We ran r²SCAN with HSE06 band edges on a Bi vacancy in Ti2Ir2BiAs [Pm, No. 6] (site at 0.49 0 0.01, multiplicity 1, Wyckoff letter a) and found that its ZPL (e⁻ capture at q = 0) is 0.64 eV, its relaxation energy for electron capture in charge state 0 is 0.11 eV, its mean phonon energy of the q → q − 1 electron-capture transition with q = 0 is 23 meV, its Huang–Rhys factor (lower bound) for electron capture in the 0 charge state is 4.8, its classical barrier for electron capture by multiphonon emission at a center of charge 0 is 0.62 eV and its vertical emission energy for radiative electron capture by the 0 state is 0.52 eV.
When La2Zn2Al3 [C2/m] is calculated with r²SCAN, the lanthanum 5d density of states at the Fermi energy per eV per lanthanum atom is 0.71, the lanthanum 4f density of states at the Fermi energy per eV per lanthanum atom is 0.083, the zinc 3d density of states at the Fermi energy per eV per zinc atom is 0.010 and the aluminum 3p density of states at the Fermi energy per eV per aluminum atom is 0.28.
We ran r²SCAN+rVV10 on C6H4CdN4S2 [P21/m, No. 11] and found that its stiffness coefficient c46 is 3.8 GPa.
We ran PBEsol on Rb2AsOF5 [I4mm, No. 107] ((110) in-plane biaxial strain of -1%) and found that its lowest Γ-point phonon frequency excluding acoustic modes (imaginary reported as negative) is 49.33 cm^-1, its ⟨ε∞⟩ is 2.140 and its n_avg (long-wavelength limit, mean over directions) is 1.463.
We ran r²SCAN on Zr2O(AsO4)2 [Cmce] and found that its energy above the convex hull is 8 meV per atom, its cohesive energy is 5.74 eV/atom and its ρ_calc is 4.22 g cm⁻³.
We ran r²SCAN on ZnTi4N2S [P-6m2] and found that its mean atoms-in-molecules (AIM) charge on Zn is -0.95 e, its mean atoms-in-molecules (AIM) charge on Ti is 1.53 e, its mean atoms-in-molecules (AIM) charge on N is -1.92 e and its mean atoms-in-molecules (AIM) charge on S is -1.34 e.
We ran HSE06 on a F interstitial defect in bixbyite In2O3 (remark: F_i(+1) can rearrange into a lower defect; F_i can rearrange into a lower defect) and found that its (+/0) donor level above the valence band is 0.24 eV and its (+/0) donor level below the conduction band is 2.36 eV.
When SrIrO3 [C2/c, No. 15] is calculated with r²SCAN, the strontium 4d density of states at the Fermi energy per eV per strontium atom is 0.036, the iridium 5d density of states at the Fermi energy per eV per iridium atom is 1.00 and the oxygen 2p density of states at the Fermi energy per eV per oxygen atom is 0.28.
We ran r²SCAN+rVV10 on B3 CaSe and found that its formation energy from the elements is -2.0 eV/atom. Measurements on CaSe (Fm-3m) find a formation enthalpy of -88 kcal/mol, or -1.91 eV/atom (298 K).
When ZrAg5 [P4/mmm, No. 123] is calculated with EAM (force field), the bulk elastic modulus is 99 GPa.
We ran r²SCAN on CeCrOS2 [C2/m] and found that its N(EF) is 0.45 per eV per atom.
When MgSbO2F [P21/m, No. 11] is calculated with BEEF-vdW, the calculated Eg (direct) is 3.780 eV.